RuAl (110) grown on AlInP2 (112) [zincblende (110)]
functional: r2SCAN+rVV10
remark: this method failed a lab check: work of separation
interfacial work of separation: 2.36 J m-2

I41/amd HfSiO4(110) on P21/m Zn3Mo2O9(001)
functional: r2SCAN+rVV10
interfacial work of separation: 1.03 J m-2
shortest nearest-neighbor distance across the interface: 1.90 Å
interface dipole potential: 0.370 eV

Cu(001) on Ta2Si(101) (CuAl2 structure)
functional: r2SCAN+rVV10
interfacial work of separation: 3.90 J m-2
min(W_sep, 2γ_metal): 3.90 J m-2
Young's contact angle: 21 deg
vertical distance across the interface: 1.75 Å

Ni (111)–polar orthorhombic hafnia-structured HfO2 (110) interface
functional: r2SCAN+rVV10
remark: this method failed a lab check: a work of adhesion's change between two substrates
interfacial work of separation: 1.89 J m-2
min(W_sep, 2γ_metal): 1.89 J m-2
Young's contact angle: 104 deg

Ca3VN3 (100) grown on LiOH (001)
functional: r2SCAN+rVV10
interfacial work of separation: 0.83 J m-2
shortest nearest-neighbor distance across the interface: 1.02 Å
interface dipole potential: 0.50 eV

Cu2CdSiS4 (110) grown on Se (10-10)
functional: r2SCAN+rVV10
interfacial work of separation: 0.26 J m-2
shortest nearest-neighbor distance across the interface: 2.81 Å
interface dipole potential: 0.37 eV

CuZn (110)–LaGaO3 (100) interface
functional: r2SCAN+rVV10
remark: this method failed a lab check: a work of adhesion's change between two substrates
interfacial work of separation: 1.13 J m-2
min(W_sep, 2γ_metal): 1.13 J m-2
Young's contact angle: 108 deg

SnSb2Te4 (0001) grown on Mg2Ge (111)
functional: r2SCAN+rVV10
interfacial work of separation: 0.65 J m-2
shortest nearest-neighbor distance across the interface: 2.88 Å

SrMg2As2 (10-11) grown on hexagonal CdS (10-10)
functional: r2SCAN+rVV10
interfacial work of separation: 0.71 J m-2
shortest nearest-neighbor distance across the interface: 2.47 Å
interface dipole potential: -1.63 eV

two-layer PdCl2 slab
functional: r2SCAN+rVV10
work of adhesion: 0.260 J m-2
interlayer shear force constant per unit area: 24.4 GPa/nm
vdW gap between facing atomic planes: 2.59 Å

NbGe2 (0001) grown on rhombohedral Al2O3 (0001)
functional: r2SCAN+rVV10
remark: this method failed a lab check: work of separation
interfacial work of separation: 1.39 J m-2

YPt3 (100) grown on Bi2O2Se (101)
functional: r2SCAN+rVV10
remark: this method failed a lab check: work of separation
interfacial work of separation: 1.84 J m-2

ThO2 (110) grown on cubic ZnS (110)
functional: r2SCAN+rVV10
interfacial work of separation: 1.30 J m-2
shortest nearest-neighbor distance across the interface: 1.99 Å
interface dipole potential: -3.08 eV

Fe3Al2Si4 (010) grown on ThRh3 (110)
functional: r2SCAN+rVV10
interfacial work of separation: 5.07 J m-2
shortest nearest-neighbor distance across the interface: 2.29 Å

Pnma GeS(100) on Fm-3m Tl2PtCl6(100)
functional: r2SCAN+rVV10
interfacial work of separation: 0.222 J m-2
shortest nearest-neighbor distance across the interface: 3.11 Å
interface dipole potential: -0.228 eV

Ca3SiO (110) grown on Ge (111), fit 3
functional: r2SCAN+rVV10
interfacial work of separation: 1.56 J m-2
shortest nearest-neighbor distance across the interface: 2.41 Å

Fm-3m PbTe(100) on Pm-3m BaSnO3(100)
functional: r2SCAN+rVV10
interfacial work of separation: 0.747 J m-2
shortest nearest-neighbor distance across the interface: 2.54 Å
interface dipole potential: 0.208 eV

ZnSe (110) grown on Si3Ge (110) [diamond structure (100)], fit 2
functional: r2SCAN+rVV10
interfacial work of separation: 0.822 J m-2
shortest nearest-neighbor distance across the interface: 2.29 Å
interface dipole potential: 0.194 eV

Ag (001)–N-terminated tungsten carbide-structured TaN (10−12) interface
functional: r2SCAN+rVV10
interfacial work of separation: 1.25 J m-2
min(W_sep, 2γ_metal): 1.25 J m-2
Young's contact angle: 92 deg
vertical distance across the interface: 1.87 Å

AlSb (110) grown on CuGaTe2 (110), fit 3
functional: r2SCAN+rVV10
interfacial work of separation: 0.60 J m-2
distance between the closest film and substrate atoms: 2.31 Å
interface dipole energy: 0.00 eV

HfSiS (001) grown on tetragonal MoO2 (100), fit 3
functional: r2SCAN+rVV10
interfacial work of separation: 0.316 J m-2
shortest nearest-neighbor distance across the interface: 3.02 Å
work function of HfSiS minus that of MoO2: -1.45 eV

R-3m SrNiF6(11-20) on Fddd Ag2SO4(111)
functional: r2SCAN+rVV10
interfacial work of separation: 0.61 J m-2
shortest nearest-neighbor distance across the interface: 2.24 Å
interface dipole potential: 1.75 eV

Ti3AlC (100) grown on BP (110)
functional: r2SCAN+rVV10
remark: this method failed a lab check: work of separation
interfacial work of separation: 2.56 J m-2

Cu (001)–WC-terminated W2C (110) interface
functional: r2SCAN+rVV10
interfacial work of separation: 3.32 J m-2
min(W_sep, 2γ_metal): 3.32 J m-2
Young's contact angle: 49.9 deg
vertical distance across the interface: 1.45 Å

NiO (100) grown on AlAs (100)
functional: r2SCAN+rVV10
interfacial work of separation: 1.45 J m-2
shortest nearest-neighbor distance across the interface: 1.79 Å
interface dipole potential: -1.32 eV

Ca2SnO4 (010) grown on LaGaO3 (110)
functional: r2SCAN+rVV10
interfacial work of separation: 1.79 J m-2
shortest nearest-neighbor distance across the interface: 1.95 Å
interface dipole potential: -1.34 eV

P63/mmc Ru(0001) on P4/mmm K2PdCl4(001)
functional: r2SCAN+rVV10
remark: this method failed a lab check: work of separation
interfacial work of separation: 0.22 J m-2

TaB2 (10-11) grown on Zn2SiO4 (21-31)
functional: r2SCAN+rVV10
remark: this method failed a lab check: work of separation
interfacial work of separation: 1.34 J m-2

ScAl3 (100) grown on cubic TaN (100)
functional: r2SCAN+rVV10
interfacial work of separation: 2.03 J m-2
shortest nearest-neighbor distance across the interface: 2.19 Å
work function of ScAl3 minus that of TaN: 0.720 eV

Pt3Ge (112) grown on VFeSb (110)
functional: r2SCAN+rVV10
remark: this method failed a lab check: work of separation
interfacial work of separation: 3.27 J m-2

Ag (111) grown on CsCuO (110)
functional: r2SCAN+rVV10
remark: this method failed a lab check: work of separation
interfacial work of separation: 0.385 J m-2

Pd4S (100) grown on BeTe (110)
functional: r2SCAN+rVV10
remark: this method failed a lab check: work of separation
interfacial work of separation: 1.79 J m-2